DFT results

crystal; space group; case; theory; remark; net moment [μB/atom]
Ir2CoNi; -; (100) film, about 7 Å thick; HSE; -; 0.93
Mg₄CsSb₂P; P4/mmm; -; r²SCAN+rVV10; -; 0.00
YbSrF₅; C2/c; -; r²SCAN; -; 0.14
WInBiSe₅; P3; -; r²SCAN+rVV10; -; 0.00
BeSi₂CN₂; I-4m2; -; HSE; -; 0.00
Zn₂AgTi; P4/mmm; -; r²SCAN; -; 0.00
FeSi-type OsSi; P213; -; r²SCAN; -; 0.00
Ni₁₅MgGe₄; P4/mmm; -; r²SCAN; the magnetic order is undecided; 0.13
Ca2Mn2Ge2N; C2/m; -; r²SCAN; -; 0.00
Ga₄Sc₄La₅; I4/m; -; r²SCAN; -; 0.44
NiRb₂O₂; I4/mmm; -; r²SCANh; -; 0.00
Sn₂Pt₉Mn; P4/mmm; -; r²SCAN; -; 0.43
Pd₃Ni₂; I4/mmm; -; r²SCAN; the magnetic order is undecided; 0.44
Pd₂PuSi₂; I4/mmm; (110) biaxial strain, ε = +1.6%; HSE; -; 0.00
ReWC₂; R-3m; -; r²SCAN; -; 0.00
Pd₅Fe₂; C2/c; -; r²SCAN; -; 1.18